Computed values

Ba2InTe4 (P21/m) by PBEsol => cell volume V 511.8 Å³, number of formula units Z 2, volume per atom 36.55 Å³
SO2 (P1) by r2SCAN+D3(BJ)-ATM => unit-cell volume (6 atoms) 108.4 Å³, volume per atom 18.06 Å³
Zn2Y6Sb (Immm) by r2SCAN => cell volume (36 atoms) 991.8 Å³, volume per atom 27.55 Å³
La2MnCo3Ge4 (C222) by PET-OMat-S (machine-learned potential) => conventional cell volume 351.3 Å³, number of formula units Z 2
RbCuTeBr6 (C2) by r2SCAN+rVV10 => volume of the unit cell 618.8 Å³, number of atoms in the cell 18, volume per atom 34.38 Å³
HgCd2SSe2 (Cmc21) by Stillinger-Weber (force field) => unit cell volume (24 atoms) 643.7 Å³
InGeSe (R-3m) by HSE06+D3 => unit cell volume (hexagonal axes, 18 atoms) 473.4 Å³, volume per atom 26.30 Å³
ordered NaSn0.5Ge0.5I3 (R3) by r2SCAN (remark: doubtful: this method may have relaxed the cell to another structure than the given one) => volume of the unit cell (hexagonal axes) 1221 Å³, number of atoms in the cell 30